ZrTi3Se6 (R-3); r²SCAN; average Bader charge of Zr: 1.85 e; average Bader charge of Ti: 1.57 e; average Bader charge of Se: -1.09 e
tetragonal SnGeVO6 (P4_2nm); r²SCAN+U; magnetic moment: 0.0 Bohr magnetons per atom
cubic Re3Al2B(210) surface (P4_132); r²SCAN; surface energy per unit area: 2.1 J/m²
orthorhombic EuAl2Se4 (Cccm); r²SCAN+rVV10; bulk/shear modulus ratio: 1.56; longitudinal wave speed cL: 3.84 km s⁻¹; transverse acoustic velocity: 2.26 km s⁻¹; mean sound velocity vm: 2.50 km s⁻¹; θ_Debye: 252 K; minimal lattice thermal conductivity (k_min): 0.53 W/(m K)
monoclinic CrSnSe3 (P2_1/m), 600 K; r²SCAN+rVV10 (remark: metallic, and in good metals electrons carry most of the heat; the lattice part leaves out scattering by electrons, so may be too high); lattice thermal conductivity along the a axis within a single 100 nm grain: 1.5 W/(m K); lattice thermal conductivity κL of an individual 100 nm crystallite along the b axis: 2.3 W/(m K); lattice thermal conductivity κL of an individual 100 nm crystallite along the c axis: 0.28 W/(m K)
alpha-PbO2(010) surface (Pbcn), 14.8 Å thick layer; GAM; calculated Eg: 0.2 eV; vs experiment: bulk PbO2 (β, P42/mnm): optical gap 1.7 eV
SmBiS3 (Pnma); HSE (remark: 4f levels left out); calculated Eg: 2.3 eV
Mg6RhPt2 (P-3m1); r²SCAN; plasma frequency ωp: 5.11 eV; root-mean-square Fermi velocity: 6.19 ×10⁵ m/s; product of resistivity and mean free path: 13.5 ×10⁻¹⁶ Ω m²; lowest plasma frequency ωp: 4.86 eV; largest principal plasma frequency: 5.24 eV; ρλ product along the best axis: 13.3 ×10⁻¹⁶ Ω m²
tetragonal MnNi2Ga3 (P4/mmm); r²SCAN; nearest-neighbour Ni–Ga distance: 2.48 Å; nearest-neighbour Mn–Ga distance: 2.67 Å
Na4Li7Cu3SnTe9 (C2221); HSEsol; magnetic moment: 0.0 Bohr magnetons per atom
cubic AlAs7 (P2_13); HSE; calculated minimum direct band gap: 1.08 eV
tetragonal GdMnSi (P4/nmm); r²SCAN; main component Vzz of the EFG tensor at Gd: -2.88 ×10²¹ V/m²; Gd quadrupolar asymmetry parameter ηQ: 0.41; Gd quadrupolar coupling constant CQ (absolute value): 88.3 MHz; Gd NQR frequency ν_NQR (highest line): 45.4 MHz; main component Vzz of the EFG tensor at Mn: -1.24 ×10²¹ V/m²; Mn quadrupolar asymmetry parameter ηQ: 0.00